Crystal  Symmetry  Method  E$_{form}$ [eV atom⁻¹]
PuO$_2$(SO$_4$)  P2$_1$/c  r²SCAN+U  -2.14
AgGaSnSe4  I-4  r²SCAN+rVV10  -0.47